Computed values

r2SCAN+rVV10 with HSE06 band edges gives the point defect Al_{Mg} in MgCdTe2 (Pmn21) a unpaired electrons (charge +1) of 0.00, a unpaired electrons (charge 0) of 1 and a unpaired electrons (charge -1) of 0.00.
r2SCAN gives In2Ga2PAs3 (R3m) (+2% biaxial strain in the (10-10) plane) a lowest optical phonon at the zone centre (negative if imaginary) of 40.41 cm⁻¹.
r2SCAN+rVV10 gives RuPd3P5 (P63/mmc) a density of 6.47 g/cm³, an energy above competing phases of 282 meV/atom, a cohesive energy of 4.48 eV/atom and a states at Fermi level of 0.18 per eV per atom.
r2SCAN+U and HSE06 gives Y3Fe2Ga3O12 (Ia-3d) a strongest infrared line of 319 cm-1, a strongest infrared line's intensity of 4590 km/mol, a total infrared intensity of 15608 km/mol and a highest polar longitudinal frequency of 715 cm-1.
r2SCAN gives CrCo5Pt6 (Immm) a magnetisation of 0.63 T and a spin polarisation at Fermi level of -59 %.
r2SCAN+rVV10 gives Ca6Bi2NS (Fm-3m) a states at the Fermi level of 0.34 per eV per atom.
r2SCAN+rVV10 gives PtSe2(0001) on an Ag2O(110) substrate a shortest distance across of 2.53 Å and an interface dipole of -0.11 eV.
PBEsol+DMFT at 600 K with a fixed double counting gives Fe7Ge4 (Cmcm) a magnetic ions' share of the states at the poorer edge of the gap by DMFT, taken as 0 if there is no gap or a wide band sets it of 0.00 % and a mean lasting moment of the Fe atoms by DMFT of 1.33 μB.
LDA gives GeSi5 (P-3m1) (+2% [0001] uniaxial strain) (remark: doubtful: the gap is so narrow that the bands may be inverted) a hole mass (harmonic mean over directions) of 0.178 m_e.
r2SCAN predicts that Sc2FeC2 (C2/m) has a density of 4.230 g/cm³, a mean distance to the nearest neighbour of 2.023 Å, a lattice constant a of 10.28 Å, a lattice constant b of 4.683 Å, a lattice constant c of 6.310 Å and a β of the conventional cell of 118.7 °.
PBEsol gives Bi2WO6 (Aea2) (-1.5% [010] uniaxial strain) a lowest optical phonon at the zone centre (negative if imaginary) of -40.67 cm⁻¹, a mean electronic relative permittivity of 6.379 and a long-wavelength refractive index (mean over directions) of 2.526.
r2SCAN+rVV10 predicts that melt-quenched amorphous As10Se60S30 (remark: a learned potential made the glass) has a harmonic heat capacity (100 K) of 0.254 J/(g K), a harmonic heat capacity (150 K) of 0.305 J/(g K), a harmonic heat capacity (200 K) of 0.334 J/(g K), a harmonic heat capacity (250 K) of 0.350 J/(g K), a harmonic heat capacity (300 K) of 0.360 J/(g K) and a harmonic heat capacity (400 K) of 0.371 J/(g K).